Stillinger-Weber (force field) predicts that Hg5Se4Te (R3m, #160) has a unit-cell volume (hexagonal axes) of 875.7 Å³, a number of formula units Z of 3 and a volume per atom of 29.19 Å³.
r²SCAN gives Ti2V2O9 (I4/m) a unit-cell volume (26 atoms) of 524.4 Å³ and a volume per atom of 20.17 Å³.
PBEsol gives Fe2Co3Pt3 (P4mm, #99) a unit-cell volume (Z = 1) of 100.2 Å³.
PBEsol gives NbRuCo4 (F-43m) a unit-cell volume of 286.6 Å³, a number of atoms in the cell of 24 and a volume per atom of 11.94 Å³.